When SrMg2Ti2O7 (Imm2) is calculated with r2SCAN meta-GGA, the maximum clamped-ion Pockels coefficient is 2.30 pm/V. We ran r2SCAN meta-GGA on Ca3La4O9 (R3) and found that its maximum clamped-ion Pockels coefficient is 0.98 pm/V.